Computed values

r2SCAN run on RuMgSi (space group P4/nmm, no. 129) finished: electron occupation of the 4d subshell per ruthenium atom = 7.8, ruthenium 4d band centre (filled states only, Fermi level at zero) = -2.39 eV, electron occupation of the 3p subshell per silicon atom = 3.2, silicon 3p band centre (filled states only, Fermi level at zero) = -3.28 eV
r2SCAN run on Pt2Y2S7 (space group Fd-3m, no. 227) finished: electron occupation of the 4d subshell per yttrium atom = 1.7, electron occupation of the 5d subshell per platinum atom = 8.2, band center ε_5d − E_VBM of occupied Pt states = -3.95 eV, electron occupation of the 3p subshell per sulfur atom = 4.6, band center ε_3p − E_VBM of occupied S states = -2.86 eV
r²SCAN+rVV10 run on SnY5S5 (space group C2/m, no. 12) finished: electron occupation of the 4d subshell per yttrium atom = 1.9, electron occupation of the 5s subshell per tin atom = 1.3, tin 5s band centre (filled states only, Fermi level at zero) = -7.83 eV, electron occupation of the 5p subshell per tin atom = 3.2, tin 5p band centre (filled states only, Fermi level at zero) = -1.96 eV, electron occupation of the 3p subshell per sulfur atom = 4.7
r2SCAN run on Co8NbHf2Sc (space group R3m, no. 160) finished: electron occupation of the 3d subshell per cobalt atom = 7.8, cobalt 3d band centre (filled states only, Fermi level at zero) = -2.54 eV
r2SCAN run on In4CoBa (space group Pmma, no. 51) finished: electron occupation of the 5p subshell per indium atom = 2.2, indium 5p band centre (filled states only, Fermi level at zero) = -2.81 eV
r²SCAN+rVV10 run on C15H15N3O2S (space group P-1, no. 2) finished: electron occupation of the 2p subshell per carbon atom = 2.7, band center ε_2p − E_VBM of occupied C states = -5.44 eV, electron occupation of the 1s subshell per hydrogen atom = 0.6, band center ε_1s − E_VBM of occupied H states = -6.53 eV, electron occupation of the 2p subshell per oxygen atom = 4.4, band center ε_2p − E_VBM of occupied O states = -5.18 eV
r2SCAN run on BaPd4In6 (space group P-6m2) finished: electron occupation of the 5p subshell per indium atom = 2.0, indium 5p band centre (filled states only, Fermi level at zero) = -3.15 eV
r2SCAN run on La3Ag2Sn (space group Cmmm) finished: electron occupation of the 5s subshell per tin atom = 1.4, tin 5s band centre (filled states only, Fermi level at zero) = -7.19 eV, electron occupation of the 5p subshell per tin atom = 2.9, tin 5p band centre (filled states only, Fermi level at zero) = -1.74 eV